| formula | space group | theory | remark | result |
|---|---|---|---|---|
| cubic IrHf3Ca24O32 | #221 | r²SCAN | the magnetic order is undecided | total magnetic moment 1.00 μB/formula unit |
| monoclinic FeSr2SbO6 | #12 | r2SCAN+U | - | total magnetic moment 0.00 μB per formula unit |
| trigonal NiLiNaO2 | #156 | HSE06 | another spin order may be lower | total spin moment per formula unit 2.0 μB |
| rhombohedral Rh2La4Br3 | #166 | r2SCAN+D4 | - | magnetic moment per formula unit 0.00 μB |
| IrCoCdSi | P4mm | r²SCAN | another spin order may be lower | total magnetic moment 0.78 μB per formula unit |
| orthorhombic aluminum vanadate | #63 | r2SCAN+U | - | net moment 0.00 μB/formula unit |
| monoclinic GeICl | #11 | r²SCAN | - | magnetic moment 0.00 μB/formula unit |
| tetragonal Cd2RuTi3 | #123 | PBEsol+SOC | another spin order may be lower | total magnetic moment per formula unit 0.67 μB |
| cubic GaMn3 | #225 | LDA | - | net magnetic moment 0.09 μB per formula unit |
| orthorhombic Ni4Cs5O9 | #71 | r²SCAN | the magnetic order is undecided | magnetic moment 5.00 μB/formula unit |
| monoclinic MoTeO6 | #14 | r2SCANh | - | total magnetic moment 0.00 μB/formula unit |
| HgCoMn4O8 | F-43m | PBE+U | another spin order may be lower | net magnetisation per formula unit 13.01 μ_B |
| cubic BeMn3 | #223 | r²SCAN | - | net magnetic moment 0.00 μB/formula unit |
| La4Mn3RuSi4 | Pmm2 | PBE | another spin order may be lower | net magnetisation per formula unit 5.43 μ_B |
| tetragonal CdCaSi2P4 | #82 | r²SCAN | - | net moment 0.00 μB/formula unit |
| NbMo | Cmmm | r²SCAN | - | total spin moment 0.00 μB per formula unit |
| SnGe2Si | Cmcm | r²SCAN | - | total magnetic moment per formula unit 0.00 μB |
| tetragonal ZnFe8 | #139 | r²SCAN | - | net moment 21.05 μB/formula unit |
| TlHgSbTe3 | Cmc21 | r2SCAN+rVV10 | - | magnetic moment 0.00 μB per formula unit |
| trigonal CoAlNi | #156 | PBEsol | - | net magnetic moment 0.00 μB/formula unit |
| zinc-blende calcium oxide | - | HSE06 | - | total spin moment 0.00 μB/formula unit |
| tetragonal PtRb2Cl5 | #123 | r2SCAN+rVV10 | - | net magnetisation per formula unit 0.00 μ_B |
| Ni3Fe2Te2O12 | R3 | r²SCAN | - | net moment 8.00 μB/formula unit |
| monoclinic InVMnB2 | #12 | PBE | another spin order may be lower | net magnetic moment 0.76 μB per formula unit |